Nb3Zn (space group Pm-3m) by WC → minimum optical phonon frequency ω_min at the Γ point (imaginary modes negative) 177.7 1/cm
Y2AgCd (space group P4/mmm), (001) biaxial strain, ε∥ = +3.6%, ε⊥ = 0 by mBEEF → calculated energy gap 0.00 eV
ErNiSi2 (space group Cmcm) by DFT (r2SCAN) → Er 5d PDOS at EF (states/eV/Er atom) 0.46, Ni 3d PDOS at EF (states/eV/Ni atom) 0.30, Si 3p PDOS at EF (states/eV/Si atom) 0.19
GdCoC2 (space group Amm2) by DFT (r2SCAN) → magnitude of the Co quadrupole coupling constant 93.0 MHz, highest nuclear quadrupole resonance frequency of cobalt 19.8 MHz, electric field gradient Vzz at C -2.86 ×10²¹ V/m², (Vxx − Vyy)/Vzz at the C site 0.96